Compound  Space group  Method  Result
monoclinic CaFeO₂Cl  C2/m, no. 12  r²SCAN  MFA critical temperature Tc 652 K
cubic ScCoRhIn  F-43m, no. 216  r²SCAN  MFA critical temperature Tc 137 K; Curie–Weiss temperature -269 K; energy span of the magnon dispersion 141 meV
hexagonal Zr₆CoAl₂  P-62m, no. 189  r²SCAN  MFA critical temperature Tc 23 K; Curie–Weiss temperature 23 K
hexagonal Hf₆MnSi₂  P-62m, no. 189  r²SCAN  MFA critical temperature Tc 462 K; Curie–Weiss temperature 462 K; energy span of the magnon dispersion 180 meV
triclinic Rb₂FeBr₄  P-1, no. 2  r2SCAN+U+rVV10  MFA critical temperature Tc 2.6 K; Curie–Weiss temperature -4.4 K; energy span of the magnon dispersion 0.43 meV; largest spin-wave velocity 0.38 km s⁻¹; minimum spin-wave velocity 0.05 km s⁻¹
orthorhombic ZrCoAu  Cmcm, no. 63  r²SCAN  MFA critical temperature Tc 712 K; Curie–Weiss temperature 712 K
orthorhombic SrFeAl₄  Pmma, no. 51  r²SCAN  MFA critical temperature Tc 300 K; Curie–Weiss temperature 154 K; energy span of the magnon dispersion 147 meV; largest spin-wave velocity 37 km s⁻¹